DFT results

At the DFT (PBEsol) level, Zr substituting for U in URu2Si2 (space group C2/m) (1 in 6) shows a substitutional energy of -1.1 eV.
At the r2SCAN meta-GGA level, Y6NiSe3S2 (space group C2/m, no. 12) shows an atomic volume of 23 Å3/atom.
According to AM05, a substitutional rhenium impurity at the tungsten site in WCrMn4 (space group F-43m, no. 216) (1 of 4 replaced) (remark: doubtful: it includes the strain energy of another functional's geometry) has a substitutional energy of -0.3 eV.
At the HSE06 hybrid DFT level, a substitutional fluorine impurity at the selenium site in ordered Cd0.125Zn0.875Se (space group F-43m, no. 216) (at (0.87, 0.87, 0.87) on a 16e lattice site) shows an ε(+/−) − Ev of 1.94 eV and an Ec − ε(+/−) of 0.28 eV.